Computed values

1. Sb$_5$Se$_8$(001) surface in F-43m, 5.8 Å film: TM near-Fermi-level density of states (DOS, window half-width ≈ 0.2 eV) 0.342 states/eV per atom
2. Rb2NpO4 in I4/mmm: r2SCAN+U rubidium 4p occupation number per atom 5.9, occupied Rb 4p band centre relative to the VBM -9.56 eV, neptunium 6d occupation number per atom 1.7, occupied Np 6d band centre relative to the VBM -3.07 eV, neptunium 5f occupation number per atom 3.6, occupied Np 5f band centre relative to the VBM -1.39 eV
3. C$_8$H$_{10}$N$_{14}$O$_4$ in P-1: r2SCAN+rVV10 elastic stiffness constant C$_{44}$ 9.0 GPa, elastic stiffness constant C$_{55}$ 8.1 GPa, elastic stiffness constant C$_{66}$ 7.2 GPa, elastic stiffness constant C$_{14}$ 2.8 GPa, elastic stiffness constant C$_{15}$ -3.1 GPa, elastic stiffness constant C$_{16}$ -4.0 GPa
4. CsSbS$_2$ in P2$_1$/c, n-type carriers: HSE06+SOC thermoelectric power (TEP) at 600 K with doping of 1e+18 per cubic centimetre -605 μV K⁻¹, thermoelectric power (TEP) at 600 K with doping of 1e+19 per cubic centimetre -407 μV K⁻¹, thermoelectric power (TEP) at 600 K with doping of 1e+20 per cubic centimetre -210 μV K⁻¹, thermoelectric power (TEP) at 600 K with doping of 1e+21 per cubic centimetre -34 μV K⁻¹
5. Cr$_2$AlC (chromium aluminum carbide) in R-3m: r2SCAN shear modulus of elasticity 96.1 GPa, Young's modulus (Y) 236 GPa, negative ratio of transverse to axial strain 0.23, mass density 5.00 g/cm3, bulk modulus 146 GPa, universal anisotropy index (5G_V/G$_R$ + K$_V$/K$_R$ − 6) 0.33 [measured: Cr2AlC (211 MAX phase, P63/mmc): density = 5.24 g/cm³; Cr2AlC (MAX 211): bulk modulus = 166 GPa (anvil cell compression); Cr2AlC (P63/mmc): shear modulus = 121 GPa (ceramic), Young's modulus = 285 GPa (ceramic), Poisson's ratio = 0.2]
6. RuO2 on GaAs(110): r2SCAN with HSE06 band edges (remark: this method failed a lab check: a barrier's change between two contacts on one III–V crystal; this method failed a lab check: a barrier's change between two nitrides or other such compounds on Si or Ge) Φ$_{Bn}$ 0.93 eV, Φ$_{Bp}$ 0.29 eV [measured: RuO2 on GaAs: Schottky barrier for electrons = 0.7 eV (n-type)]
7. Sr3Mn2TaO9 in P-3m1: HSE06 ion-clamped dielectric constant 7.44, refractive index n 2.73, birefringence 0.075, reflectivity below the band gap 0.215, clamped-ion polarisability 29.3 Å³ per formula unit
8. Cs2AgRhCl6 in Fm-3m: PBEsol hole effective mass m$_h$* harmonically averaged over directions 2.810 mₑ, VRH shear modulus G 14.94 GPa, VRH-averaged elastic modulus E 39.60 GPa, elastic constant C$_{11}$ 56.85 GPa, elastic constant C$_{12}$ 28.08 GPa
9. glassy silicon-oxygen (33.3 at.% Si and 66.7 at.% O), H in an interstitial position, mean over sites: HSE06 (remark: this method missed its lab check; a learned potential made the glass; HSE06 spreads holes too much in silica; often inside a band) ε$_{vert}$(0→+1) − E$_{VBM}$ -0.92 eV, vertical charge transition level below the CBM, charge 0 to +1 8.42 eV
10. Pd3Pt4In2 in C2/m: r2SCAN average volume of palladium atoms by Bader partitioning 15.3 Å3, average volume of platinum atoms by Bader partitioning 17.8 Å3, average volume of indium atoms by Bader partitioning 13.5 Å3
11. Ga$_4$Hf$_5$O$_{16}$ (gallium hafnium oxide) in C2/m: r2SCAN shear modulus of elasticity 80 GPa, Young's modulus (Y) 209 GPa
12. Ti$_2$O$_2$N in Immm: r2SCAN transparency bandwidth above the lowest plasmon energy 1.19 eV, width of the hyperbolic energy window 1.45 eV, chroma 5, lightness in CIE L*a*b* colour space 54, color coordinate a* 0.00, CIELAB b* -5
13. Ca$_4$TiN$_4$ (calcium titanium nitride) in P-1, O dopant on a N site, site 2i at 0.12 0.17 0.57: HSE06 E(1+/0) - E$_{VBM}$ 2.28 eV, E$_{CBM}$ - E(1+/0) 0.20 eV
14. SrYAgSeS$_2$ in Cmcm: r2SCAN+SOC valence-band spin splitting 0.00 meV, k-linear spin-splitting coefficient of the valence band 0.00 eV Å, spin-orbit-induced spin splitting in the conduction band 0.00 meV, conduction-band spin-splitting constant α 0.00 eV Å
15. LaNi$_2$Rh intermetallic in R-3m: r2SCAN EFG tensor eigenvalue V$_{zz}$ for Ni 3.13 ×10²¹ V/m², EFG asymmetry (Ni) 0.57, unsigned quadrupole coupling constant (QCC) of Ni 12.3 MHz, frequency of the uppermost Ni NQR line 6.46 MHz
16. CaAgCl$_3$ (calcium silver chloride) in C2/m: r2SCAN+rVV10 electron density-of-states effective mass 0.59 mₑ, N$_c$ at 300 K 1.1e+19 per cm³, gap to the next-higher conduction band 1.94 eV, effective hole mass 8.9 mₑ, m$_h$* (DOS) 15 mₑ, effective density of states in the valence band at 300 K 1.5e+21 per cm³
17. YAgGa$_2$ intermetallic in Pnma: r2SCAN reflectance at 450 nm 61 %, reflectance at 550 nm 58 %, reflectance at 633 nm 58 %, reflectance at 650 nm 59 %
18. RbInS$_2$ (rubidium indium sulfide) in R-3m: r2SCANh calculated minimum direct energy gap 3.175 eV
19. C26H26Cu2N8O8 in P-1: HSE06 calculated lowest direct bandgap 4.02 eV
20. intermetallic Ti4AlBi2 in I4/mcm, (1 0 1) face, Ti termination above Bi: r2SCAN work function φ 3.92 eV
21. Ni15PtAl4 in P4/mmm: r2SCAN shear modulus of elasticity 98.5 GPa, Young's modulus (Y) 255 GPa, negative ratio of transverse to axial strain 0.29, mass density 8.81 g/cm3, bulk modulus 205 GPa, universal anisotropy index (5G_V/G$_R$ + K$_V$/K$_R$ − 6) 1.1
22. Na$_2$MoO$_4$ (sodium molybdenum oxide) in Fd-3m: HSE06 formation energy -2.07 eV atom⁻¹ [measured: formation enthalpy = -368 kcal/mol (298 K)]
23. GeMoO$_2$ in R-3m: r2SCAN mass density 7.09 g/cm3, E$_{compound}$ − E$_{competing}$ phases 304 meV/atom, E$_{coh}$ per atom 5.08 eV atom⁻¹, electronic DOS g(E$_F$) 0.31 per eV per atom
24. Ca$_2$CdN$_2$ (calcium cadmium nitride) in I4/mmm: r2SCAN E$_{hull}$ 4 meV/atom, E$_{coh}$ per atom 3.65 eV atom⁻¹, mass density 4.28 g/cm3
25. Sr$_2$F$_5$ (strontium fluoride) in Ibam: r2SCAN (remark: has imaginary modes; without LO-TO splitting) highest phonon wavenumber at q = 0 (without LO–TO splitting) 328 cm⁻¹
26. Ag$_2$BeSnS$_4$ (silver beryllium tin sulfide) in I-42m: ensemble Monte Carlo (on r2SCAN's valleys corrected by HSE06) percentage fall in electron velocity from its maximum on doubling the field 17 %, maximum of the electron velocity–field curve 1.55 10⁷ cm/s, electric field to reach 90% of the maximum electron drift velocity 44 kV/cm, longitudinal electron mobility (∥ E, Monte Carlo) 560 cm²/(V s), mean electron energy ⟨E⟩ (F = 20 kV/cm) 0.054 eV, electron ⟨v⟩ over the first 50 nm travelled at F = 20 kV/cm 0.73 10⁷ cm/s
27. BaPd$_2$Sn intermetallic in Pmmn: r2SCAN N_5d(E$_F$) of Ba in states/(eV·Ba atom) 0.53, N_4d(E$_F$) of Pd in states/(eV·Pd atom) 0.36, N_5s(E$_F$) of Sn in states/(eV·Sn atom) 0.051, N_5p(E$_F$) of Sn in states/(eV·Sn atom) 0.89
28. MnTe$_2$ (manganese telluride) in R-3m: r2SCAN+rVV10 N(E$_F$) 0.45 per eV per atom
29. C13H7ClF3NO2S in P-1: r2SCAN+rVV10 average volume of carbon atoms by Bader partitioning 9.6 Å3, average volume of hydrogen atoms by Bader partitioning 6.1 Å3, average volume of oxygen atoms by Bader partitioning 15.7 Å3, average volume of nitrogen atoms by Bader partitioning 6.8 Å3, average volume of sulfur atoms by Bader partitioning 23.3 Å3, average volume of chlorine atoms by Bader partitioning 31.2 Å3
30. Sr2TaWO6 in Fm-3m: r2SCAN+U E$_{hull}$ 74 meV/atom, mass density 7.95 g/cm3
31. Ru3Rh5 in Pmm2: r2SCAN unscreened plasma frequency 5.82 eV, v$_F$,rms 3.93 ×10⁵ m/s, ρλ 6.45 ×10⁻¹⁶ Ω m², minimum plasma frequency 4.89 eV, maximum Drude plasma frequency 6.54 eV, ρ$_{0λ}$ along the best axis 5.25 ×10⁻¹⁶ Ω m²
32. junction between β-Al$_{1.25}$In$_{0.25}$Ga$_{0.5}$O$_3$ and β-Al$_{1.25}$Ga$_{0.75}$O$_3$, coherently strained to (001)-oriented β-Al$_{1.25}$Ga$_{0.75}$O$_3$: a dielectric-dependent hybrid+SOC (remark: this method failed a lab check: barrier for holes) valence band offset of β-Al$_{1.25}$In$_{0.25}$Ga$_{0.5}$O$_3$ with respect to β-Al$_{1.25}$Ga$_{0.75}$O$_3$ 0.055 eV